Computed values

| Crystal | Space group | Method | Surface ionisation energy by G0W0 [eV] | Surface electron affinity by G0W0 [eV] |
|---|---|---|---|---|
| K2Ga4O7(001) surface | #14 | band alignment in G0W0 (on r2SCAN's bands) | 7.68 | 2.30 |